{"compound": "CaCdSn2Se4", "space_group": "P2/m", "system": "Cr-for-Cd substitution, at the allowed chemical potentials that minimize its formation energy", "method": "r²SCAN+rVV10 with HSE06 band edges", "remark": "further charges may be stable", "formation energy with the Fermi level at midgap [eV]": 0.25}
{"compound": "TaW5", "space_group": "Cmmm", "system": "P = 6 GPa", "method": "r²SCAN", "lowest optical phonon frequency at Γ (imaginary shown as negative) [cm-1]": 155.2}
{"compound": "La6FeBi2", "space_group": "Fm-3m", "method": "r²SCAN+rVV10", "bulk modulus [GPa]": 42}
{"compound": "Li2CdSnTe2Se2", "space_group": "Fmm2", "method": "PBEsol", "remark": "doubtful", "static dielectric constant": 10.4}
{"compound": "Li4CoRuO6", "space_group": "C2", "method": "r²SCAN+U", "magnetic moment [μ_B/atom]": 0.00}
{"compound": "CaPtN", "space_group": "P42/mmc", "method": "r²SCAN", "perceptual lightness L*": 69, "a* (CIELAB colour)": 10, "b*": 11, "C* value in CIELAB color space": 15}
{"compound": "CuIn2Se2S2", "space_group": "C2", "method": "r²SCAN+rVV10", "remark": "metallic, and in good metals electrons carry most of the heat", "ratio of bulk modulus to shear modulus": 3.70, "longitudinal sound velocity [km s⁻¹]": 3.23, "speed of sound (transverse waves) [km s⁻¹]": 1.44, "average sound velocity [km s⁻¹]": 1.62, "Debye temp. [K]": 167, "minimum lattice thermal conductivity [W/(m K)]": 0.41}
{"compound": "Ti0.744Zr0.256S2", "space_group": "P-3m1", "system": "random alloy", "method": "HSE06", "calculated energy band gap [eV]": 0.94}
{"compound": "CaGa2O4", "space_group": "Pna21", "system": "(100) surface, ending in 3 O over CaO, from the bulk band edges", "method": "r²SCAN", "CBM depth below vacuum [eV]": 2.95}
{"compound": "tantalum-oxygen glass (28.6 at.% Ta and 71.4 at.% O)", "system": "Os-for-Ta substitution", "method": "HSE06", "remark": "this method missed its lab check; a learned potential made the glass; often inside a band", "spread (1σ) across sites of the vertical defect level above E_v for charge -2 to -3 [eV]": 0.12}
{"compound": "CdHgZn2S4", "space_group": "R3m", "system": "-3% uniaxial strain along [11-20]", "method": "r²SCAN", "lowest optical phonon frequency at Γ (imaginary shown as negative) [cm-1]": 23.34}
{"compound": "LaPd4Si12", "space_group": "Im-3", "method": "r²SCAN", "bulk modulus [GPa]": 125}